DFT results

HSE06+BSE predicts that tetragonal CFN [I4mm] has a binding energy E_b of the lowest-energy direct exciton of 4.089 eV, a lowest bright exciton energy of 4.667 eV and a real part of the complex refractive index at 589 nm with excitonic effects of 1.534.